Simulation summary

Crystal & Space group & Functional & Remark & Result \\
\hline
cadmoindite (CdIn₂S₄) & - & vdW-DF3-opt2 & - & cell volume V (56 atoms) 1303 Å³ \\
SnCSi & Cm & DFT-PBE & - & unit cell volume 204.2 Å³; number of formula units Z 4 \\
MnSbS₂Cl & Pnma & DFT-PBEsol & not the ground state & unit cell volume 421.2 Å³; number of formula units Z 4; volume per atom 21.06 Å³ \\
α-W & - & DFT (LDA) & - & unit cell volume 30.71 Å³; number of atoms in the cell 2 \\
L12 TiRh₃ & - & PET-OMat-S (machine-learned potential) & - & cell volume 56.92 Å³; number of atoms in the cell 4 \\
Ti₄PbC₂Se & P6̄m2 & DFT-r2SCAN & - & unit cell volume (8 atoms) 116.1 Å³ \\
Cs₃In₂I₅ & C2/m & DFT-PBEsol & - & conventional cell volume (Z = 2) 968.1 Å³ \\
Ag₃Al & R3̄m & DFT-HSE06 & - & unit cell volume (hexagonal axes) 206.3 Å³; number of atoms in the cell 12 \\
PbI₂ & I4̄2d & r2SCAN+rVV10 & - & cell volume 593.3 Å³; number of atoms in the cell 12; volume per atom 49.44 Å³ \\
AlNbC₂ & P3m1 & DFT-PBE & - & conventional cell volume (Z = 1) 50.02 Å³ \\
HfZr₂S₆ & C2/m & DFT-r2SCAN & - & unit cell volume (Z = 2) 413.7 Å³; volume per atom 22.98 Å³ \\
V₂OBr₄ & C2/m & r2SCAN+rVV10 & - & unit cell volume 303.5 Å³; number of formula units Z 2; volume per atom 21.68 Å³ \\
Ca₃Ag₂Br₈ & C2/m & r2SCAN+rVV10 & - & unit-cell volume (26 atoms) 792.0 Å³ \\
InAlP₂ & P3m1 & DFT-PBEsol & - & cell volume 273.8 Å³; number of formula units Z 3 \\
ordered Mg₀.₇₅Zn₀.₂₅O & C2/m & PET-OMAD-S+D3(BJ) (machine-learned potential) & - & cell volume V 147.8 Å³; number of atoms in the cell 16 \\
TaNi₆Cu₅ & P2/m & r2SCAN+rVV10 & - & unit cell volume 135.3 Å³; number of atoms in the cell 12; volume per atom 11.27 Å³ \\
Hg₂Cd₄S₃Se₃ & P3m1 & SOGGA & - & cell volume 316.9 Å³; number of formula units Z 1; volume per atom 26.41 Å³ \\
ScRh₂CuB & P4/mmm & PET-OMat-S (machine-learned potential) & - & unit-cell volume 68.29 Å³; number of formula units Z 1; volume per atom 13.66 Å³ \\
YbGaAlSe₂S₂ & P4 & DFT-r2SCAN & - & cell volume (14 atoms) 325.5 Å³; volume per atom 23.25 Å³ \\
Cs2PbCl2F2 & I4/mmm & r2SCAN+rVV10 & - & unit cell volume (Z = 2) 404.9 Å³; volume per atom 28.92 Å³ \\
Pt₃S₄ & Cmmm & r2SCAN+rVV10 & - & unit cell volume (14 atoms) 266.8 Å³; volume per atom 19.06 Å³ \\
TlAlTi2O6 & Cmcm & r2SCAN+rVV10 & - & cell volume 531.2 Å³; number of atoms in the cell 40; volume per atom 13.28 Å³ \\
CaSiN₂ & I4̄2d & r2SCAN+D3(BJ)-ATM & - & unit cell volume 189.8 Å³; number of formula units Z 4 \\
Ta₄Rh₃ & P6/mmm & DFT-r2SCAN & - & unit cell volume (Z = 1) 113.1 Å³ \\
NaZnNiF6 & P1 & r2SCAN+U & - & cell volume V 214.0 Å³; number of atoms in the cell 18; volume per atom 11.89 Å³ \\
Be₃CoS₄ & I4̄2m & DFT-r2SCAN & - & unit cell volume (32 atoms) 494.1 Å³ \\
Nb₃MoCo₂ & Fmm2 & DFT-PBEsol & - & unit-cell volume (24 atoms) 352.3 Å³ \\
wurtzite AlAs & P63mc & DFT-PBE & - & volume of the unit cell (4 atoms) 94.16 Å³; volume per atom 23.54 Å³ \\
Lu2S3 & R-3c & optB88-vdW & - & cell volume V (hexagonal axes) 707.2 Å³; number of formula units Z 6 \\
Ti3Br5Cl & Cm & rev-vdW-DF2 & doubtful: it relaxed to a cell whose proportions differ from the given one's by over 8% & cell volume V 396.6 Å³; number of atoms in the cell 18 \\
CaHfIrAl & F-43m & DFT-PBEsol & - & volume of the conventional unit cell (16 atoms) 280.2 Å³; volume per atom 17.52 Å³ \\
MgV₄O₅ & R3m & r2SCAN+U & - & unit cell volume (hexagonal axes) 595.2 Å³; number of atoms in the cell 60; volume per atom 9.920 Å³ \\